DFT results

Within r2SCAN+rVV10, Tl2Se3 (C2/c) is found to have a net moment of 0.00 μB per formula unit.
Within r²SCAN, CaTe$_{2}$O$_{7}$ (Imma, orthorhombic) is found to have a total magnetic moment per formula unit of 0.00 μB.
Within r²SCAN, CsPaS$_{3}$ (P6$_{3}$/mmc, hexagonal) is found to have a total magnetic moment of 0.00 μB per formula unit.
NaW$_{2}$N$_{3}$ (P6$_{3}$/mmc, hexagonal) was studied in r²SCAN, where its total spin moment equals 0.00 μB/formula unit.
CuCrVS$_{4}$ (Imma, orthorhombic) was studied in r²SCAN, where its net magnetic moment per formula unit equals 4.05 μB.
K$_{3}$Sc$_{3}$TcO$_{8}$ (R$\bar{3}$m, rhombohedral) was studied in r²SCAN, where its net magnetic moment per formula unit equals 0.00 μB.
Within GGA-PBEsol, NiAgC4N4 (Cmcm) (remark: other calculations of this phase find no net moment) is found to have a magnetic moment per formula unit of 1.00 μB.
Within HSE, HfTiV$_{2}$O$_{8}$ (Pm, monoclinic) (remark: another spin order may be lower) is found to have a net moment of 2.00 μB/formula unit.
Within r²SCAN, Ti$_{3}$ZnC$_{2}$ MAX phase is found to have a total spin moment per formula unit of 0.00 μB.
Sm16IrZn7Sb32 (I-42m) was studied in r2SCAN+rVV10 (remark: 4f moments left out), where its net magnetic moment equals 0.00 μB per formula unit.
Sc$_{5}$CuIn$_{3}$ (P6$_{3}$/mcm, hexagonal) was studied in r2SCAN+rVV10, where its total magnetic moment per formula unit equals 0.00 μB.
Within AM05, Zr5Cr (Cmmm) (remark: another spin order may be lower) is found to have a magnetic moment of 1.57 μB/formula unit.
Within r²SCAN, SrFeAl$_{11}$ (C2/m, monoclinic) is found to have a total magnetic moment per formula unit of 0.00 μB.
Cu$_{2}$MnAl Heusler alloy (Fm$\bar{3}$m, cubic) was studied in GGA-PBEsol, where its magnetic moment equals 3.42 μB/formula unit.
Nb$_{5}$MoGa$_{2}$ (P$\bar{4}$m2, tetragonal) was studied in r²SCAN, where its magnetic moment equals 0.00 μB per formula unit.
Within GGA-PBEsol, HfVS$_{4}$ (P$\bar{4}$m2, tetragonal) (remark: another spin order may be lower) is found to have a total magnetic moment of 1.02 μB per formula unit.